Crystal  Symmetry  Method  Result  observed
Cr₂(SO₄)₃  R3̄, no. 148  r2SCAN+U  E_hull 0.0 meV/atom; calculated density 3.08 g/cm^3  density = 3.012 g/cm³ (powder)
C₁₃H₁₆O₂  P1̄, no. 2  r2SCAN+rVV10  E_hull 210 meV/atom; E_coh 4.74 eV per atom; calculated density 1.38 g/cm^3  -
CsCm₂Br₆  P3̄1m, no. 162  r2SCAN+rVV10  E_hull 94 meV/atom; E_coh 3.92 eV per atom; calculated density 4.96 g/cm^3; net magnetic moment 0.00 μB per formula unit; formation energy E_f calculated with spin–orbit coupling (SOC) -1.884 eV per atom  -
K₃Sr₂IrO₆  C2/m, no. 12  r2SCAN  E_hull 35 meV/atom; E_coh 4.41 eV per atom; calculated density 4.99 g/cm^3; formation energy E_f calculated with spin–orbit coupling (SOC) -1.894 eV per atom  -
Ca₃WN₄  Pmn2₁, no. 31  r2SCAN  E_hull 0.0 meV/atom; E_coh 5.45 eV per atom; calculated density 4.54 g/cm^3; formation energy E_f calculated with spin–orbit coupling (SOC) -1.272 eV per atom  -
RbPu₃F₁₀  Fm3̄m, no. 225  r2SCAN  E_hull 43 meV/atom; E_coh 5.35 eV per atom; calculated density 7.49 g/cm^3  -
Sr₂Cu₂CoO₂Se₂  I4/mmm, no. 139  r2SCAN  E_hull 37 meV/atom; E_coh 4.50 eV per atom; calculated density 6.07 g/cm^3  -
Li₄Co₅SnO₁₂  C2/m, no. 12  r2SCAN+U  E_hull 59 meV/atom; calculated density 5.15 g/cm^3; formation energy E_f calculated with spin–orbit coupling (SOC) -1.583 eV per atom  -
KLi₂VS₄  Ama2, no. 40  r2SCAN+rVV10  E_hull 19 meV/atom; E_coh 3.97 eV per atom; calculated density 2.01 g/cm^3  -
RbNbOBr₄  C2, no. 5  r2SCAN+rVV10  E_hull 2 meV/atom; E_coh 4.05 eV per atom; calculated density 4.34 g/cm^3  -
CsK₂CuO₂  I4/mmm, no. 139  r2SCAN  E_hull 14 meV/atom; E_coh 3.17 eV per atom; calculated density 3.79 g/cm^3  -
Sc₆NpO₁₂  R3̄, no. 148  r2SCAN  E_hull 0.0 meV/atom; E_coh 6.99 eV per atom; calculated density 5.17 g/cm^3; formation energy E_f calculated with spin–orbit coupling (SOC) -3.708 eV per atom  -
HgBrF₅  C2/c, no. 15  r2SCAN+rVV10  E_hull 35 meV/atom; E_coh 2.18 eV per atom; calculated density 6.49 g/cm^3; formation energy E_f calculated with spin–orbit coupling (SOC) -1.216 eV per atom  -
Zn₂GeF₆  P3̄1m, no. 162  r2SCAN  E_hull 108 meV/atom; E_coh 3.71 eV per atom; calculated density 4.58 g/cm^3  -
Bi₂TeS₅  Cmcm, no. 63  r2SCAN+rVV10  E_hull 122 meV/atom; E_coh 3.03 eV per atom; calculated density 4.81 g/cm^3; formation energy E_f calculated with spin–orbit coupling (SOC) -0.079 eV per atom  -
Bi₂NiPtO₆  R3, no. 146  r2SCAN+U  E_hull 49 meV/atom; calculated density 10.15 g/cm^3; formation energy E_f calculated with spin–orbit coupling (SOC) -1.054 eV per atom  -